Simulation summary

crystal, symmetry, method, unit cell volume (Z = 2) [Å³], volume per atom [Å³]
La4MgIn12, Im-3m, r2SCAN meta-GGA, 916.6, 26.96